Simulation summary

Q: What does HSE06+SOC give for conduction-band electrons in Mg2CdZn2Te5 (I-4m2)?
A: The peak τ-scaled power factor σS²/τ at 300 K is 1.5 ×10¹⁰ W/(m K² s), the peak τ-scaled power factor σS²/τ at 600 K is 4.8 ×10¹⁰ W/(m K² s) and the peak τ-scaled power factor σS²/τ at 900 K is 15 ×10¹⁰ W/(m K² s).

Q: What does HSE06+SOC give for conduction-band electrons in Ba3SiS5 (I4/mcm)?
A: The peak τ-scaled power factor σS²/τ at 300 K is 8.4 ×10¹⁰ W/(m K² s), the peak τ-scaled power factor σS²/τ at 600 K is 22 ×10¹⁰ W/(m K² s) and the peak τ-scaled power factor σS²/τ at 900 K is 33 ×10¹⁰ W/(m K² s).

Q: What does r²SCAN+SOC give for holes in potassium trisulfide (Cmc21)?
A: The peak τ-scaled power factor σS²/τ at 300 K is 9.5 ×10¹⁰ W/(m K² s), the peak τ-scaled power factor σS²/τ at 600 K is 12 ×10¹⁰ W/(m K² s) and the peak τ-scaled power factor σS²/τ at 900 K is 12 ×10¹⁰ W/(m K² s).

Q: What does r²SCAN+SOC give for conduction-band electrons in ammonium aluminum carbonate hydroxide (Pnma)?
A: The peak τ-scaled power factor σS²/τ at 600 K is 10 ×10¹⁰ W/(m K² s) and the peak τ-scaled power factor σS²/τ at 900 K is 17 ×10¹⁰ W/(m K² s).

Q: What does r²SCAN+SOC give for conduction-band electrons in Sr3Y2O6 (I4/mmm)?
A: The peak τ-scaled power factor σS²/τ at 300 K is 3.3 ×10¹⁰ W/(m K² s), the peak τ-scaled power factor σS²/τ at 600 K is 10 ×10¹⁰ W/(m K² s) and the peak τ-scaled power factor σS²/τ at 900 K is 19 ×10¹⁰ W/(m K² s).

Q: What does r²SCAN+SOC give for conduction-band electrons in ZnInGaSe4 (I-4)?
A: The (PF/τ)_max (900 K, abs(S) ≥ 100 μV/K) is 7.5 ×10¹⁰ W/(m K² s).

Task: estimate the HSE06+SOC result for conduction-band electrons in CuAlOSe (P4/nmm).
Answer: peak τ-scaled power factor σS²/τ at 300 K 3.7 ×10¹⁰ W/(m K² s), peak τ-scaled power factor σS²/τ at 600 K 10 ×10¹⁰ W/(m K² s) and peak τ-scaled power factor σS²/τ at 900 K 10 ×10¹⁰ W/(m K² s)

Task: estimate the HSE06+SOC result for conduction-band electrons in Ag2GeTeS2 (Imm2).
Answer: peak τ-scaled power factor σS²/τ at 300 K 12 ×10¹⁰ W/(m K² s), peak τ-scaled power factor σS²/τ at 600 K 32 ×10¹⁰ W/(m K² s) and peak τ-scaled power factor σS²/τ at 900 K 50 ×10¹⁰ W/(m K² s)